| Crystal | Functional | Remark | Result |
|---|---|---|---|
| 1L GeS contacted by NbC (100) | r²SCAN+rVV10 with HSE06 band edges | this method failed a lab check: a barrier's change between two contacts, against spectra | n-type Schottky barrier 0.513 eV; p-type Schottky barrier 1.886 eV |
| P4/nmm LaOCl (001) covered by Pa-3 PdSb2 (100) | r²SCAN+rVV10 with HSE06 band edges | this method failed a lab check: a barrier's change between two metals on one substrate | n-type Schottky barrier 2.22 eV; p-type Schottky barrier 3.38 eV |
| Ag (111) on top of MgF2 (101) (rutile structure) | r²SCAN+rVV10 with HSE06 band edges | - | n-type Schottky barrier 3.08 eV |
| Pnma GeS (100) covered by I-42m V3S (100) | r²SCAN+rVV10 with HSE06 band edges | this method failed a lab check: a barrier's change between two metals on one substrate | n-type Schottky barrier 0.40 eV; p-type Schottky barrier 1.29 eV |
| Pnma TiB(101) on Cmcm DyCl3(001) | r²SCAN+rVV10 with HSE06 band edges | this method failed a lab check: a barrier's change between two metals on one substrate; 4f levels left out | n-type Schottky barrier 0.268 eV; p-type Schottky barrier 4.52 eV |
| I41/amd TiO2 (112) covered by Fm-3m Yb (100) | r²SCAN+rVV10 with HSE06 band edges | this method failed a lab check: a barrier's change between two metals on one substrate | n-type Schottky barrier 0.17 eV; p-type Schottky barrier 3.42 eV |
| CuAl/InGaAs2 (001) Schottky junction | r²SCAN with HSE06 band edges | this method failed its lab check | n-type Schottky barrier -0.15 eV; p-type Schottky barrier 0.67 eV |
| P4/mbm Hf3Si2(110) on Pbcm PbO(100) | r²SCAN+rVV10 with HSE06 band edges | this method failed a lab check: a barrier's change between two metals on one substrate | n-type Schottky barrier 0.84 eV; p-type Schottky barrier 2.06 eV |